DFT results

W3Ta2Hf [P-3m1] by r²SCAN+SOC => formation energy 0.06 eV per atom
Ni2CuY3 [P4/mmm] by BEEF-vdW => formation energy -0.37 eV per atom
Zn3LaSr2 [Cmmm] by r2SCAN => formation energy -0.23 eV per atom
MoNbHfS6 [R3] by HSE06 (remark: not the ground state; doubtful: it includes the strain energy of another functional's geometry) => formation energy -1.10 eV per atom
Y4LaTe6 [Cmcm] by r²SCAN+rVV10 => formation energy -1.68 eV per atom
Ga3LaCaS7 [P21] by r2SCAN => formation energy -1.46 eV per atom
Pb2CaI6 [C2/m] by LDA => formation energy -1.29 eV per atom
Al2CsKSi2 [P4mm] by r²SCAN+rVV10 (remark: doubtful: it includes the strain energy of another functional's geometry) => formation energy -0.13 eV per atom